Task: estimate the GFN1-xTB (tight binding) result for Be2SeTe (P-4m2, #115).
Answer: maximum zone-centre phonon frequency ω_max of the modelled cell 688.2 cm^-1 and energy of mixing ΔE_mix (reference states: BeTe and BeSe, both in space group F-43m) 44.95 meV/atom

Task: estimate the PBEsol result for Li8O3S (Pm-3m, #221).
Answer: maximum zone-centre phonon frequency ω_max of the modelled cell 735.5 cm^-1